Simulation summary

| Compound | Symmetry | Method | Vibrational entropy (50 K) [J/(mol K)] | Vibrational entropy (100 K) [J/(mol K)] | Vibrational entropy (200 K) [J/(mol K)] | Vibrational entropy (298 K) [J/(mol K)] | Vibrational entropy (600 K) [J/(mol K)] | Vibrational entropy (1000 K) [J/(mol K)] |
|---|---|---|---|---|---|---|---|---|
| double perovskite Cs2NaFeCl6 | Fm-3m | r2SCAN+U+rVV10 | 64 | 162 | 304 | 397 | 567 | 694 |
| CaZnOS | Pnma | r²SCAN | 7.2 | 28.0 | 69.6 | 102.0 | 166.4 | 216.0 |
| AsO2 | P-1 | r2SCAN+rVV10 | 4.8 | 14.7 | 36.0 | 54.9 | 97.5 | 133.5 |
| CuIn4SnS8 | R3m | r²SCAN | 59 | 165 | 344 | 469 | 703 | 879 |